First-principles data

Q: What does r2SCAN+rVV10 give for an ordered MgTe0.2Se0.8(1110) slab (space group I-4m2, No. 119) (outermost layer Mg5TeSe4, subsurface Mg5TeSe4)?
A: The tensile surface stress averaged over directions is 0.1 N/m.

Task: estimate the r²SCAN result for an ErHg3(0001) slab (space group P63/mmc, No. 194) (outermost layer ErHg3, subsurface ErHg3).
Answer: tensile surface stress averaged over directions 2.0 N/m

Task: estimate the r²SCAN result for a Sc5O2(301) slab (space group C2/c, No. 15) (outermost layer Sc5O2, subsurface Sc5O2).
Answer: tensile surface stress averaged over directions 1.4 N/m

Q: What does r²SCAN give for a Heusler Co2TiSn(100) slab (outermost layer a half layer of Co, subsurface TiSn)?
A: The tensile surface stress averaged over directions is 1.7 N/m.

Task: estimate the r²SCAN result for a cesium diuranate(010) slab (space group C2/m, No. 12) (outermost layer Cs2U2O7, subsurface Cs2U2O7).
Answer: tensile surface stress averaged over directions 0.4 N/m

Q: What does r²SCAN give for a Heusler AgAuZn2(111) slab (outermost layer a half layer of Ag, subsurface Zn)?
A: The tensile surface stress averaged over directions is 1.7 N/m.

Q: What does r²SCAN give for the (100) surface of YAgSn2S4 (space group P2/m) (ending in half a plane of AgSn over 2 S)?
A: The tensile surface stress averaged over directions is -0.2 N/m.

Q: What does r²SCAN give for the (20-1) surface of monoclinic Cr3Se4 (space group C2/m) (ending in Se over Cr)?
A: The tensile surface stress averaged over directions is 1.0 N/m.

Task: estimate the r²SCAN result for the (111) facet of blue gold (AuIn2) (outermost layer In, subsurface Au).
Answer: tensile surface stress averaged over directions 0.8 N/m

Task: estimate the r2SCAN+U result for an AlVO3(100) slab (space group P-1, No. 2) (outermost layer O, subsurface O and AlV).
Answer: tensile surface stress averaged over directions 0.0 N/m

Q: What does r²SCAN give for the (101) surface of SrCaPt (space group Pnma) (ending in SrPt over Sr)?
A: The tensile surface stress averaged over directions is 0.6 N/m.

Q: What does r2SCAN+rVV10 give for a Ge3As2Se6(01-18) slab (space group R-3m, No. 166) (outermost layer a half layer of Ge, subsurface Se, Ge, Se and As)?
A: The tensile surface stress averaged over directions is -0.5 N/m.